r²SCAN+rVV10 gives TiS (P-6m2) a shear modulus of elasticity of 110 GPa and a Young's modulus of elasticity of 266 GPa. r²SCAN predicts that Al4Sc2C5 (R-3m) has a shear modulus of elasticity of 84 GPa and a Young's modulus of elasticity of 217 GPa. r²SCAN predicts that NpMg2Na3S6 (C2/m) has a shear modulus of elasticity of 28.9 GPa, a Young's modulus of elasticity of 72.8 GPa, a Poisson's ratio σ of 0.26, a mass density of 3.67 g/cm³, a bulk modulus B of 49.9 GPa and a universal elastic anisotropy (AU) of 0.09. r²SCAN gives ThCr2Si2-type Ir2LaSi2 a shear modulus of elasticity of 108 GPa, a Young's modulus of elasticity of 264 GPa, a Poisson's ratio σ of 0.22, a mass density of 10.9 g/cm³, a bulk modulus B of 149 GPa and a universal elastic anisotropy (AU) of 0.42. r²SCAN+U predicts that TiFe6Ni5O16 (P2/m) has a shear modulus of elasticity of 74 GPa and a Young's modulus of elasticity of 197 GPa. r²SCAN gives Tl2SrO4 (Pnma) a shear modulus of elasticity of 45 GPa and a Young's modulus of elasticity of 119 GPa. r²SCAN predicts that Ga12NiSc4 (Im-3m) has a shear modulus of elasticity of 56.7 GPa, a Young's modulus of elasticity of 142 GPa, a Poisson's ratio σ of 0.25, a mass density of 6.35 g/cm³, a bulk modulus B of 93.8 GPa and a universal elastic anisotropy (AU) of 0.01. r²SCAN+rVV10 gives SrRbBr2Cl (Cmcm) a shear modulus of elasticity of 9.8 GPa, a Young's modulus of elasticity of 25.5 GPa, a Poisson's ratio σ of 0.30, a mass density of 3.56 g/cm³, a bulk modulus B of 21.0 GPa and a universal elastic anisotropy (AU) of 0.84. r²SCAN gives Sn3PdCa3Ge2 (P-62m) a shear modulus of elasticity of 22.2 GPa, a Young's modulus of elasticity of 59.3 GPa, a Poisson's ratio σ of 0.34, a mass density of 5.67 g/cm³, a bulk modulus B of 60.0 GPa and a universal elastic anisotropy (AU) of 2.1. r²SCAN+U gives ScCu3O6 (Cmmm) a shear modulus of elasticity of 79 GPa and a Young's modulus of elasticity of 208 GPa. When AlN (P63mc) is measured, the shear modulus is 131 GPa (ceramic, average over several tests, plate impact tests). When AlN (hexagonal, P63mc) is measured, the Young's modulus is 310 GPa. r²SCAN predicts that AlN (Pbam) has a shear modulus of elasticity of 123 GPa and a Young's modulus of elasticity of 306 GPa. r²SCAN gives NbTi4Te8 (C2/m) a shear modulus of elasticity of 29 GPa and a Young's modulus of elasticity of 72 GPa. r²SCAN gives LaTi2Sn (Cmcm) a shear modulus of elasticity of 38.1 GPa, a Young's modulus of elasticity of 97.1 GPa, a Poisson's ratio σ of 0.28, a mass density of 5.96 g/cm³, a bulk modulus B of 72.4 GPa and a universal elastic anisotropy (AU) of 1.6. r²SCAN gives NiTmGe2 (Cmcm) a shear modulus of elasticity of 39.1 GPa, a Young's modulus of elasticity of 105 GPa, a Poisson's ratio σ of 0.35, a mass density of 9.07 g/cm³, a bulk modulus B of 112 GPa and a universal elastic anisotropy (AU) of 0.90. r²SCAN predicts that Nb2CaSr3O9 (P21/c) has a shear modulus of elasticity of 68.9 GPa, a Young's modulus of elasticity of 176 GPa, a Poisson's ratio σ of 0.28, a mass density of 5.09 g/cm³, a bulk modulus B of 131 GPa and a universal elastic anisotropy (AU) of 0.08. r²SCAN gives Au8Pd4Sr (I4/mmm) a shear modulus of elasticity of 32.3 GPa, a Young's modulus of elasticity of 89.3 GPa, a Poisson's ratio σ of 0.38, a mass density of 14.5 g/cm³, a bulk modulus B of 127 GPa and a universal elastic anisotropy (AU) of 1.3. r²SCAN+U predicts that Mn2K3O8 (R-3m) has a shear modulus of elasticity of 16 GPa and a Young's modulus of elasticity of 42 GPa. r²SCAN+D4 gives NbTeSe (R3m) a shear modulus of elasticity of 24 GPa and a Young's modulus of elasticity of 60 GPa. r²SCAN predicts that Ga4Sr3Si2 (C2/m) has a shear modulus of elasticity of 45.7 GPa, a Young's modulus of elasticity of 107 GPa, a Poisson's ratio σ of 0.17, a mass density of 4.51 g/cm³, a bulk modulus B of 52.9 GPa and a universal elastic anisotropy (AU) of 0.31. r²SCAN gives TeO3 (Fd-3m) a shear modulus of elasticity of 99 GPa and a Young's modulus of elasticity of 236 GPa. r²SCAN+rVV10 predicts that C4H14CdCl4N2 (P21/c) has a shear modulus of elasticity of 9.3 GPa, a Young's modulus of elasticity of 24.8 GPa, a Poisson's ratio σ of 0.33, a mass density of 2.18 g/cm³, a bulk modulus B of 24.5 GPa and a universal elastic anisotropy (AU) of 0.89. As measured, Fe3B (I-4) has a density of 7.3 g/cm³ (tetragonal, theoretical density). As measured, Fe3B (amorphous) has a Young's modulus of 175.5 GPa (293 K) and a Poisson's ratio of 0.32 (293 K). r²SCAN predicts that bct Fe3B has a shear modulus of elasticity of 95.2 GPa, a Young's modulus of elasticity of 245 GPa, a Poisson's ratio σ of 0.29, a mass density of 7.50 g/cm³, a bulk modulus B of 190 GPa and a universal elastic anisotropy (AU) of 0.72. r²SCAN predicts that La6FeIn2 (I4/mmm) has a shear modulus of elasticity of 20.2 GPa, a Young's modulus of elasticity of 51.0 GPa, a Poisson's ratio σ of 0.26, a mass density of 6.53 g/cm³, a bulk modulus B of 35.3 GPa and a universal elastic anisotropy (AU) of 0.20. r²SCAN gives IrAl7Y24O48 (P1) a shear modulus of elasticity of 68 GPa and a Young's modulus of elasticity of 177 GPa. r²SCAN gives AlSiTe (R-3m) a shear modulus of elasticity of 17 GPa and a Young's modulus of elasticity of 41 GPa. r²SCAN predicts that IrFe4Ta (F-43m) has a shear modulus of elasticity of 93.5 GPa, a Young's modulus of elasticity of 244 GPa, a Poisson's ratio σ of 0.30, a mass density of 12.8 g/cm³, a bulk modulus B of 208 GPa and a universal elastic anisotropy (AU) of 0.18. r²SCAN gives CoZn4 (I4/m) a shear modulus of elasticity of 52.6 GPa, a Young's modulus of elasticity of 138 GPa, a Poisson's ratio σ of 0.31, a mass density of 8.21 g/cm³, a bulk modulus B of 121 GPa and a universal elastic anisotropy (AU) of 3.3. r²SCAN predicts that Y3Pt2Ga9 (Immm) has a shear modulus of elasticity of 60 GPa and a Young's modulus of elasticity of 150 GPa. r²SCAN+U gives NiBi2O6 (P42/mnm) a shear modulus of elasticity of 66.9 GPa, a Young's modulus of elasticity of 175 GPa, a Poisson's ratio σ of 0.31, a mass density of 8.38 g/cm³, a bulk modulus B of 150 GPa and a universal elastic anisotropy (AU) of 2.0. r²SCAN predicts that AlMn4SiC2 (P-6m2) has a shear modulus of elasticity of 94.7 GPa, a Young's modulus of elasticity of 242 GPa, a Poisson's ratio σ of 0.28, a mass density of 5.72 g/cm³, a bulk modulus B of 183 GPa and a universal elastic anisotropy (AU) of 0.06. r²SCAN gives Zr3CAs (Cmcm) a shear modulus of elasticity of 97.8 GPa, a Young's modulus of elasticity of 243 GPa, a Poisson's ratio σ of 0.24, a mass density of 6.93 g/cm³, a bulk modulus B of 156 GPa and a universal elastic anisotropy (AU) of 0.35. r²SCAN+rVV10 gives LiZnGaSe3 (Cm) a shear modulus of elasticity of 22 GPa and a Young's modulus of elasticity of 58 GPa.